{"formula": "CH3N3O2Se", "sg": "P-1", "case": "at 2 GPa", "xc": "rVV10", "volume per atom [Å^3/atom]": 11}